* Pb<sub>2</sub>CdUO<sub>6</sub> (space group P2<sub>1</sub>/c, no. 14), conduction electrons: r2SCAN with spin–orbit coupling (remark: The undoped crystal's own electrons and holes change the coefficient by 10 μV/K or more up to 10¹⁸ per cm³ at 900 K, and the second set's often at heavier doping and lower temperature too. Those values hang on the gap, and on giving electrons and holes the same relaxation time. r2SCAN usually makes a gap too narrow. HSE06 gives these bands a gap of 2.98 eV; The electrons are so heavy that they may hop rather than move in bands, which the calculation assumes) thermoelectric power at 600 K and a carrier density of 1e+18 cm⁻³ -820 μV K⁻¹, thermoelectric power at 600 K and a carrier density of 1e+19 cm⁻³ -621 μV K⁻¹, thermoelectric power at 600 K and a carrier density of 1e+20 cm⁻³ -423 μV K⁻¹, thermoelectric power at 600 K and a carrier density of 1e+21 cm⁻³ -220 μV K⁻¹
* CaMg3Si4O12 (space group C2): r2SCAN calculated bandgap energy 5.67 eV
* BiFeSc<sub>2</sub>O<sub>6</sub> (space group R3, no. 146): r2SCAN+U shear elastic modulus 67.6 GPa, Young modulus 179 GPa, Poisson ratio (ν) 0.32, calculated density 6.08 g/cm^3, bulk modulus −V(∂P/∂V) 165 GPa, elastic anisotropy index Aᵁ 0.22
* CaCo<sub>3</sub>(CO<sub>3</sub>)<sub>4</sub> (space group P1, no. 1): HSE06 calculated lowest direct bandgap 4.81 eV
* Mg<sub>2</sub>ZrRh (space group I4/mmm, no. 139): LDA density of states within about 0.2 eV of the Fermi energy 0.562 states/eV per atom
* NiPd3Sn2 (space group Ibam): r2SCAN DOS at E<sub>F</sub> with SOC 0.21 per eV per atom
* CoZn<sub>7</sub> (space group Fm-3m, no. 225): r2SCAN site-projected magnetic moment of Co 1.30 μB
* polar orthorhombic hafnia-type HfO<sub>2</sub> (100)/W (110) interface: r2SCAN+rVV10 (remark: this method failed a lab check: a work of adhesion's change between two substrates) W<sub>sep</sub> 2.09 J/m^2, min(W<sub>sep</sub>, 2γ_metal) 2.09 J/m^2, Young–Dupré contact angle 118 deg
* NaGaBi (space group C2/m, no. 12), applied [100]–[010] shear of +3.6%: PBEsol density of states within about 0.2 eV of the Fermi energy 0.125 states/eV per atom, elastic strain energy 0.827 meV per atom, shearing stress (τ) 0.269 GPa
* Rb<sub>4</sub>MnSbCl<sub>12</sub> (space group P4/mmm, no. 123): r2SCAN+U+rVV10 magnetic moment 0.00 μB/atom
* K4(CO3)2·3H2O (space group C2/c): r2SCAN E<sub>g</sub> (r2SCAN, no SOC) 4.97 eV
* Mg<sub>3</sub>Ag<sub>2</sub>Al (space group Fd-3m, no. 227): r2SCAN CIE L* 91, a* 0.00, yellowness (b*) 3, CIELAB chroma 3